First-principles data

Compound	Symmetry	Functional	Cell volume V (Z = 2) [Å³]
Y6In3O2	I4/mmm, No. 139	r2SCAN	541.4